First-principles data

[SevenNet-l3i5+D3(BJ) (machine-learned potential)] monoclinic LaScTa2O8 (space group P2): unit-cell volume (Z = 1) = 154.4 Å³, volume per atom = 12.87 Å³
[r2SCAN] La8Si5Bi (space group I-4): volume of the unit cell (Z = 2) = 840.8 Å³, volume per atom = 30.03 Å³
[PET-OMAD-S (machine-learned potential)] orthorhombic Ba2ZnP2 (space group Cmc21): unit-cell volume = 578.5 Å³, number of atoms in the cell = 20
[r2SCAN] orthorhombic EuIrGaSn (space group Amm2): unit cell volume = 348.3 Å³, number of atoms in the cell = 16, volume per atom = 21.77 Å³
[revTPSS] Ru2PtNiAl4 (space group R-3m): unit-cell volume (hexagonal axes, Z = 3) = 312.2 Å³, volume per atom = 13.01 Å³
[r2SCAN+D3(BJ)] SnF4 (space group I-43m) (remark: doubtful: two programs disagree under rVV10): unit cell volume (10 atoms) = 130.8 Å³
[PET-OMat-S (machine-learned potential)] NaLi2AgSr2S4 (space group Cm): volume of the unit cell = 448.3 Å³, number of atoms in the cell = 20
[r2SCAN] tetragonal ScNi4H5 (space group I4/m): unit cell volume (20 atoms) = 141.4 Å³
[r2SCAN+U+rVV10] rhombohedral CoO2 (space group R-3m): conventional cell volume (hexagonal axes, Z = 3) = 89.28 Å³
[PET-OMat-S (machine-learned potential)] trigonal YAl2Si2 (space group P-3m1): cell volume = 100.7 Å³, number of formula units Z = 1
[r2SCAN+U] tetragonal Sr2VMoO6 (space group P4/mmm): cell volume V = 122.0 Å³, number of formula units Z = 1, volume per atom = 12.20 Å³
[r2SCAN] orthorhombic SiSn (space group Pmma): unit cell volume = 107.8 Å³, number of formula units Z = 2
[r2SCAN] cubic Tl3TaSe4 (space group I-43m): conventional cell volume (16 atoms) = 507.4 Å³
[SevenNet-0+D3(BJ) (machine-learned potential)] MgZr2O5 (space group Cmcm): cell volume (Z = 4) = 437.9 Å³
[PET-MAD-S 1.6 (machine-learned potential)] orthorhombic SrScCuSSe2 (space group Cmcm): cell volume (24 atoms) = 520.9 Å³
[r2SCAN] PdHgF6 (space group R-3): unit cell volume (hexagonal axes) = 332.7 Å³, number of formula units Z = 3
[HSE06] Ti2Cd (space group P63/mmc): unit cell volume = 110.7 Å³, number of formula units Z = 2, volume per atom = 18.46 Å³
[SOGGA] cubic Cs2RbInF6 (space group Fm-3m): unit cell volume = 838.1 Å³, number of atoms in the cell = 40, volume per atom = 20.95 Å³
[MACE-MPA-0 (machine-learned potential)] tetragonal WMoO4 (space group P-421m) (remark: doubtful: it relaxed to a cell whose proportions differ from the given one's by over 8%): conventional cell volume = 150.5 Å³, number of formula units Z = 2
[r2SCAN] rhombohedral NaFeO3 (space group R-3): cell volume V (hexagonal axes) = 326.9 Å³, number of formula units Z = 6
[r2SCAN] cubic Cd4Te3S (space group P-43m): cell volume (8 atoms) = 260.5 Å³
[r2SCAN] G-phase Ti6Ni16Ge7: unit cell volume = 1440 Å³, number of formula units Z = 4
[PET-MAD-S 1.6+D3(BJ) (machine-learned potential)] rhombohedral CaHfS3 (space group R32): unit cell volume (hexagonal axes) = 692.2 Å³, number of atoms in the cell = 30
[MACE-MPA-0 (machine-learned potential)] tetragonal MgPt6Al (space group P4/mmm): unit cell volume (Z = 1) = 122.4 Å³, volume per atom = 15.30 Å³